Computed values

Calculations on orthorhombic Ga₄NiRuY₂ in Amm2 with r²SCAN yield an energy above hull of 30 meV/atom, a cohesive energy of 4.46 eV/atom, a states at Fermi level of 0.67 per eV per atom, an unenhanced Sommerfeld coefficient of 12.64 mJ/(mol K²) and a density of 7.20 g/cm³.

Calculations on orthorhombic Ge₂Ni₄Sc₃Si₂ in Immm with r²SCAN yield an energy above hull of 75 meV/atom, a cohesive energy of 5.12 eV/atom, a states at Fermi level of 0.54 per eV per atom, an unenhanced Sommerfeld coefficient of 13.9 mJ/(mol K²) and a density of 5.91 g/cm³.

Calculations on LiDyGe in P-62m with r²SCAN yield an energy above hull of 0.0 meV/atom, a states at Fermi level of 0.04 per eV per atom, an unenhanced Sommerfeld coefficient of 0.27 mJ/(mol K²) and a density of 6.62 g/cm³.

With r2SCAN+rVV10, we obtain for Ca2Y3Se6 in C2/m an energy above hull of 3 meV/atom, a cohesive energy of 5.30 eV/atom, a states at Fermi level of 0.24 per eV per atom, an unenhanced Sommerfeld coefficient of 6.3 mJ/(mol K²) and a density of 4.67 g/cm³.

With r²SCAN, we obtain for hexagonal CoGa₂Nb₆ in P6̄2m an energy above hull of 30 meV/atom, a cohesive energy of 5.69 eV/atom, a states at Fermi level of 0.57 per eV per atom, an unenhanced Sommerfeld coefficient of 12.15 mJ/(mol K²) and a density of 8.38 g/cm³.

With r²SCAN, we obtain for tetragonal Ga₄Rh₅W in P4/mmm an energy above hull of 29 meV/atom, a cohesive energy of 5.25 eV/atom, a states at Fermi level of 0.38 per eV per atom, an unenhanced Sommerfeld coefficient of 8.9 mJ/(mol K²), a density of 11.82 g/cm³ and a formation energy with spin-orbit coupling of -0.588 eV/atom.

Calculations on Y8AuGe5 in I-4 with r²SCAN yield an energy above hull of 45 meV/atom, a cohesive energy of 4.93 eV/atom, a states at Fermi level of 0.50 per eV per atom, an unenhanced Sommerfeld coefficient of 16.4 mJ/(mol K²), a density of 6.08 g/cm³ and a formation energy with spin-orbit coupling of -0.952 eV/atom.

With r2SCAN+U, we obtain for monoclinic Mn₂O₇Sr₂Y in P2₁/m an energy above hull of 15 meV/atom, a states at Fermi level of 0.08 per eV per atom, an unenhanced Sommerfeld coefficient of 2.2 mJ/(mol K²) and a density of 5.54 g/cm³.

Calculations on tetragonal PdPt₆Sb in P4/mmm with r²SCAN yield an energy above hull of 68 meV/atom, a cohesive energy of 5.18 eV/atom, a states at Fermi level of 1.15 per eV per atom, an unenhanced Sommerfeld coefficient of 21.60 mJ/(mol K²), a density of 18.34 g/cm³ and a formation energy with spin-orbit coupling of -0.073 eV/atom.

Calculations on monoclinic Mg₂NiSn₂ in C2/m with r²SCAN yield an energy above hull of 44 meV/atom, a cohesive energy of 3.12 eV/atom, a states at Fermi level of 0.31 per eV per atom, an unenhanced Sommerfeld coefficient of 3.70 mJ/(mol K²), a density of 5.55 g/cm³ and a formation energy with spin-orbit coupling of -0.198 eV/atom.

With r2SCAN+rVV10, we obtain for monoclinic La₄NPTe₂ in P2/m an energy above hull of 105 meV/atom, a cohesive energy of 5.51 eV/atom, a states at Fermi level of 0.42 per eV per atom, an unenhanced Sommerfeld coefficient of 7.92 mJ/(mol K²), a density of 6.38 g/cm³ and a formation energy with spin-orbit coupling of -1.728 eV/atom.

With r²SCAN, we obtain for orthorhombic AuBi₃O₇ in C222₁ an energy above hull of 115 meV/atom, a cohesive energy of 3.58 eV/atom, a states at Fermi level of 0.15 per eV per atom, an unenhanced Sommerfeld coefficient of 3.8 mJ/(mol K²), a density of 9.73 g/cm³ and a formation energy with spin-orbit coupling of -0.719 eV/atom.